Q: What does PBE0 give for a S–Y defect pair (S_O–Y_Hf) in baddeleyite-type hafnium(IV) oxide (remark: a level of S_O–Y_Hf may be missing)?
A: The transition level above valence band (+3/+1) is 2.06 eV and the transition level above valence band (+1/-1) is 2.67 eV.

Task: estimate the HSE result for Cl incorporated on the S sublattice (Cl_S) in InS (indium(II) sulfide) (R3m) (site 3a at 0 0 0.29) (remark: further charges may be stable).
Answer: transition level above valence band (+1/-1) 1.62 eV and transition level below conduction band (+1/-1) 0.04 eV

Q: What does r²SCAN+rVV10 with HSE06 band edges give for interstitial Sb (Sb_i) in cubic gallium(III) antimonide?
A: The transition level above valence band (+1/0) is 0.14 eV, the transition level below conduction band (+1/0) is 0.73 eV, the transition level above valence band (0/-1) is 0.71 eV and the transition level below conduction band (0/-1) is 0.16 eV.

Q: What does r²SCAN with HSE06 band edges give for interstitial Sr (Sr_i) in Nb2 O9 Sr4 (P63/m) (remark: further charges may be stable)?
A: The transition level above valence band (+2/+1) is 3.34 eV and the transition level below conduction band (+2/+1) is 2.08 eV.

Q: What does r²SCAN with HSE06 band edges give for N incorporated on the S sublattice (N_S) in Sc2S3 (discandium trisulfide) (Fddd) (site 32h at 0.12 0.37 0.21)?
A: The transition level above valence band (+1/-1) is 0.20 eV and the transition level below conduction band (+1/-1) is 1.79 eV.

Task: estimate the HSE result for a Ge-on-N antisite (Ge_N) in Be1 Ge1 N2 (Pna21) (site 4a at 0.09 0.63 0.39) (remark: further charges may be stable).
Answer: transition level above valence band (+3/+2) 0.84 eV, transition level below conduction band (+3/+2) 4.19 eV, transition level above valence band (+2/+1) 0.98 eV, transition level below conduction band (+2/+1) 4.05 eV, transition level above valence band (+1/0) 1.90 eV and transition level below conduction band (+1/0) 3.13 eV

Q: What does r²SCAN+rVV10 with HSE06 band edges give for Li incorporated on the Ca sublattice (Li_Ca) in Ca2 S5 Sb2 (P21/c) (site 4e at 0.11 0.22 0.31)?
A: The transition level above valence band (0/-1) is 0.03 eV and the transition level below conduction band (0/-1) is 2.12 eV.

Q: What does r²SCAN with HSE06 band edges give for Nd incorporated on the Sr sublattice (Nd_Sr) in double perovskite strontium magnesium tungstate (I4/m) (remark: further charges may be stable; 4f levels left out)?
A: The transition level above valence band (+1/0) is 3.70 eV and the transition level below conduction band (+1/0) is 0.76 eV.

Q: What does HSE give for interstitial Al in Li3AlN2 (Ia-3) (remark: further charges may be stable)?
A: The transition level above valence band (+1/0) is 4.08 eV and the transition level below conduction band (+1/0) is 0.07 eV.

Task: estimate the r²SCAN with HSE06 band edges result for interstitial Si (Si_i) in Ba1 P10 Si7 (P1) (remark: further charges may be stable).
Answer: transition level above valence band (+2/+1) 1.27 eV, transition level below conduction band (+2/+1) 0.11 eV, transition level above valence band (+1/0) 1.35 eV and transition level below conduction band (+1/0) 0.03 eV

Task: estimate the HSE result for a Se-on-As antisite (Se_As) in beta-LiAsSe2 (remark: further charges may be stable).
Answer: transition level above valence band (+1/-1) 0.65 eV and transition level below conduction band (+1/-1) 0.64 eV

Q: What does HSE give for C on N's site in amorphous Al3O3N (mean over sites) (remark: this method failed its lab check in oxides; a learned potential made the glass)?
A: The transition level above valence band (+2/+1) is 1.18 eV, the transition level below conduction band (+2/+1) is 3.39 eV, the transition level above valence band (+1/0) is 1.80 eV, the transition level below conduction band (+1/0) is 2.77 eV, the transition level above valence band (0/-1) is 2.14 eV and the transition level below conduction band (0/-1) is 2.43 eV.